DFT results

orthorhombic ZnPt₂In in Cmcm, no. 63 was studied in HSE06 hybrid DFT, where its formation energy from the elements equals -0.63 eV per atom.

triclinic La₂LuTh₄N₇ in P1, no. 1 was studied in r2SCAN meta-GGA, where its formation energy from the elements equals -1.72 eV per atom.

trigonal SrMgAg₂In₂ in P-3m1, no. 164 was studied in r2SCAN+SOC, where its formation energy from the elements equals -0.32 eV per atom.

orthorhombic Ba₄Mn₂PtO₁₀ in Cmce, no. 64 was studied in r2SCAN+U, where its formation energy from the elements equals -2.40 eV per atom.